Simulation summary

InAlGa2TeSe3 (Cm) by LDA -> volume of the unit cell 418.0 Å³, number of formula units Z 2, volume per atom 26.13 Å³
BaMg2Bi2 (P-3m1) by r2SCAN+rVV10 -> unit cell volume 168.9 Å³, number of formula units Z 1, volume per atom 33.79 Å³
ScZr3Rh12 (P4/mmm) by r²SCAN -> unit cell volume (16 atoms) 241.3 Å³
Te2I (ditellurium iodide) (P2_1/m) by r2SCAN+rVV10 -> conventional cell volume (12 atoms) 440.4 Å³, volume per atom 36.70 Å³
CuFe2Cl6 (Cc) by r2SCAN+U+rVV10 -> unit-cell volume (Z = 4) 860.0 Å³
PbHgSeTe (P3m1) by r²SCAN -> cell volume V (4 atoms) 152.1 Å³
PbVO2(SeO3)F (Pbca) by rVV10 -> volume of the conventional unit cell 1061 Å³, number of atoms in the cell 72, volume per atom 14.73 Å³
CoTi2 (Fm-3m) by LDA -> conventional cell volume 180.4 Å³, number of atoms in the cell 12